{"formula": "defect chalcopyrite ZnGa₂Se₄", "case": "Se antisite on the Ga site, crystallographic site 2b, atomic coordinates (0, 0, 0.5)", "xc": "r²SCAN with HSE06 band edges", "remark": "further charges may be stable", "zero-phonon transition energy for hole capture by the q = -1 defect [eV]": 1.39, "lattice reorganization energy λ (h⁺ capture, initial q = -1) [eV]": 0.29, "avg. phonon energy (h⁺ capture at q = -1) [meV]": 20, "lower limit on the Huang–Rhys factor for hole capture by a center of charge -1": 14.4, "ΔEb (classical, nonradiative hole capture, q = -1) [eV]": 1.03, "PL band maximum ħω_max for radiative capture of a VBM hole in charge state -1 [eV]": 1.10}
{"formula": "rock-salt SrS", "sg": "Fm-3m", "case": "S vacancy", "xc": "r²SCAN+rVV10 with HSE06 band edges", "remark": "further charges may be stable", "0–0 transition energy for electron capture starting from charge state +2 [eV]": 1.95, "lattice relaxation energy for electron capture by the +2 charge state [eV]": 0.48, "average vibrational quantum for electron capture by a centre of charge +2 [meV]": 25, "S (Huang–Rhys, lower bound) for e⁻ capture at q = +2": 19.4, "classical barrier for electron capture by multiphonon emission at a center of charge +2 [eV]": 1.13, "PL peak position for radiative electron capture by the +2 charge state [eV]": 1.47}
{"formula": "ekanite (Ca₂ThSi₈O₂₀)", "case": "substitutional F on the O site, Wyckoff position 16k (0.11, 0.26, 0.92)", "xc": "r²SCAN with HSE06 band edges", "zero-phonon transition energy for hole capture by the q = -1 defect [eV]": 4.78, "lattice reorganization energy λ (h⁺ capture, initial q = -1) [eV]": 1.59, "avg. phonon energy (h⁺ capture at q = -1) [meV]": 74, "ΔEb (classical, nonradiative hole capture, q = -1) [eV]": 1.60, "PL band maximum ħω_max for radiative capture of a VBM hole in charge state -1 [eV]": 3.19, "full width at half maximum of the emission band at 300 K for hole capture at charge -1 [eV]": 0.86}
{"formula": "Ge₂SiO₆", "sg": "C2/c", "case": "H interstitial", "xc": "r²SCAN with HSE06 band edges", "zero-phonon transition energy for hole capture by the q = -1 defect [eV]": 4.14, "lattice reorganization energy λ (h⁺ capture, initial q = -1) [eV]": 2.47, "PL band maximum ħω_max for radiative capture of a VBM hole in charge state -1 [eV]": 1.66, "full width at half maximum of the emission band at 300 K for hole capture at charge -1 [eV]": 0.94}
{"formula": "HgCd₃Se₄ (mercury cadmium selenide)", "sg": "Pmn2₁", "case": "Se antisite on the Cd site, 2a position with (x, y, z) = (0, 0.83, 0.5)", "xc": "r²SCAN+rVV10 with HSE06 band edges", "0–0 transition energy for electron capture starting from charge state +1 [eV]": 0.73, "lattice relaxation energy for electron capture by the +1 charge state [eV]": 0.53, "average vibrational quantum for electron capture by a centre of charge +1 [meV]": 16, "classical barrier for electron capture by multiphonon emission at a center of charge +1 [eV]": 0.02}
{"formula": "c-In₂O₃", "case": "substitutional W on the In site, crystallographic site 24d, x/a = 0.28, y/b = 0, z/c = 0.25", "xc": "hybrid DFT (HSE06)", "zero-phonon transition energy for hole capture by the q = +2 defect [eV]": 2.23, "lattice reorganization energy λ (h⁺ capture, initial q = +2) [eV]": 0.96, "avg. phonon energy (h⁺ capture at q = +2) [meV]": 75, "lower limit on the Huang–Rhys factor for hole capture by a center of charge +2": 12.8, "ΔEb (classical, nonradiative hole capture, q = +2) [eV]": 0.42, "PL band maximum ħω_max for radiative capture of a VBM hole in charge state +2 [eV]": 1.27}
{"formula": "CaGeO₃ perovskite", "sg": "Pnma", "case": "Ca antisite on the Ge site", "xc": "r²SCAN with HSE06 band edges", "remark": "further charges may be stable", "0–0 transition energy for electron capture starting from charge state -1 [eV]": 2.37, "lattice relaxation energy for electron capture by the -1 charge state [eV]": 1.47, "average vibrational quantum for electron capture by a centre of charge -1 [meV]": 64, "S (Huang–Rhys, lower bound) for e⁻ capture at q = -1": 23.1, "classical barrier for electron capture by multiphonon emission at a center of charge -1 [eV]": 0.14, "PL peak position for radiative electron capture by the -1 charge state [eV]": 0.90}
{"formula": "ErMoO₄F", "sg": "P2₁/c", "case": "O antisite on the F site", "xc": "r²SCAN with HSE06 band edges", "0–0 transition energy for electron capture starting from charge state 0 [eV]": 3.02, "lattice relaxation energy for electron capture by the 0 charge state [eV]": 1.58, "average vibrational quantum for electron capture by a centre of charge 0 [meV]": 54, "S (Huang–Rhys, lower bound) for e⁻ capture at q = 0": 29.2, "classical barrier for electron capture by multiphonon emission at a center of charge 0 [eV]": 0.33, "PL peak position for radiative electron capture by the 0 charge state [eV]": 1.44}
{"formula": "wolframite InTaO₄", "case": "substitutional Cl on the O site, on the 4g position, fractional coordinates 0.24, 0.12, 0.6", "xc": "r²SCAN with HSE06 band edges", "zero-phonon transition energy for hole capture by the q = 0 defect [eV]": 4.52, "lattice reorganization energy λ (h⁺ capture, initial q = 0) [eV]": 1.04, "avg. phonon energy (h⁺ capture at q = 0) [meV]": 67, "lower limit on the Huang–Rhys factor for hole capture by a center of charge 0": 15.5, "ΔEb (classical, nonradiative hole capture, q = 0) [eV]": 2.92, "PL band maximum ħω_max for radiative capture of a VBM hole in charge state 0 [eV]": 3.48}
{"formula": "Mg₈B₅N₁₀I", "sg": "Imma", "case": "N antisite on the B site, 8h position, fractional coordinates 0, 0.04, 0.65", "xc": "r²SCAN with HSE06 band edges", "remark": "further charges may be stable", "zero-phonon transition energy for hole capture by the q = 0 defect [eV]": 2.02, "lattice reorganization energy λ (h⁺ capture, initial q = 0) [eV]": 1.30, "avg. phonon energy (h⁺ capture at q = 0) [meV]": 88, "lower limit on the Huang–Rhys factor for hole capture by a center of charge 0": 14.8, "ΔEb (classical, nonradiative hole capture, q = 0) [eV]": 0.10}
{"formula": "alpha-Si₃N₄", "sg": "P31c", "case": "substitutional Ba on the Si site, crystallographic site 6c, frac. coords. [0.08, 0.51, 0]", "xc": "hybrid DFT (HSE06)", "0–0 transition energy for electron capture starting from charge state -1 [eV]": 3.28, "lattice relaxation energy for electron capture by the -1 charge state [eV]": 0.99, "average vibrational quantum for electron capture by a centre of charge -1 [meV]": 88, "S (Huang–Rhys, lower bound) for e⁻ capture at q = -1": 11.3, "classical barrier for electron capture by multiphonon emission at a center of charge -1 [eV]": 1.32, "PL peak position for radiative electron capture by the -1 charge state [eV]": 2.29}
{"formula": "BaAl4O7", "sg": "Pmn21", "case": "Ti on Al's site, site 4b at 0.12 0.68 0.48", "xc": "r²SCAN with HSE06 band edges", "zero-phonon transition energy for hole capture by the q = 0 defect [eV]": 4.93, "lattice reorganization energy λ (h⁺ capture, initial q = 0) [eV]": 1.50, "avg. phonon energy (h⁺ capture at q = 0) [meV]": 79, "lower limit on the Huang–Rhys factor for hole capture by a center of charge 0": 19.1, "PL band maximum ħω_max for radiative capture of a VBM hole in charge state 0 [eV]": 3.43}
{"formula": "Ta₄Co₅As₅ (tantalum cobalt arsenide)", "sg": "I-4", "case": "substitutional Si on the As site, on the 8g position, fractional coordinates 0.09, 0.21, 0.75", "xc": "r²SCAN with HSE06 band edges", "remark": "further charges may be stable", "0–0 transition energy for electron capture starting from charge state 0 [eV]": 0.97, "lattice relaxation energy for electron capture by the 0 charge state [eV]": 0.28, "average vibrational quantum for electron capture by a centre of charge 0 [meV]": 30, "S (Huang–Rhys, lower bound) for e⁻ capture at q = 0": 9.4, "classical barrier for electron capture by multiphonon emission at a center of charge 0 [eV]": 0.42, "PL peak position for radiative electron capture by the 0 charge state [eV]": 0.69}
{"formula": "HgZnS₂ (mercury zinc sulfide)", "sg": "P-4m2", "case": "S antisite on the Hg site", "xc": "r²SCAN with HSE06 band edges", "0–0 transition energy for electron capture starting from charge state +1 [eV]": 1.06, "lattice relaxation energy for electron capture by the +1 charge state [eV]": 0.30, "average vibrational quantum for electron capture by a centre of charge +1 [meV]": 25, "classical barrier for electron capture by multiphonon emission at a center of charge +1 [eV]": 0.48, "PL peak position for radiative electron capture by the +1 charge state [eV]": 0.76, "free-to-bound emission linewidth at 300 K (electron capture in charge state +1) [eV]": 0.31}
{"formula": "Si2ON2", "sg": "Cmc21", "case": "interstitial Mo", "xc": "r²SCAN with HSE06 band edges", "remark": "further charges may be stable", "0–0 transition energy for electron capture starting from charge state +2 [eV]": 3.49, "lattice relaxation energy for electron capture by the +2 charge state [eV]": 1.01, "average vibrational quantum for electron capture by a centre of charge +2 [meV]": 66, "S (Huang–Rhys, lower bound) for e⁻ capture at q = +2": 15.4, "classical barrier for electron capture by multiphonon emission at a center of charge +2 [eV]": 1.51, "PL peak position for radiative electron capture by the +2 charge state [eV]": 2.47}
{"formula": "LuNbO₄ (lutetium niobium oxide)", "sg": "P2/c", "case": "O interstitial", "xc": "r²SCAN with HSE06 band edges", "0–0 transition energy for electron capture starting from charge state -1 [eV]": 2.62, "lattice relaxation energy for electron capture by the -1 charge state [eV]": 1.43, "average vibrational quantum for electron capture by a centre of charge -1 [meV]": 71, "S (Huang–Rhys, lower bound) for e⁻ capture at q = -1": 20.1, "classical barrier for electron capture by multiphonon emission at a center of charge -1 [eV]": 0.25, "PL peak position for radiative electron capture by the -1 charge state [eV]": 1.19}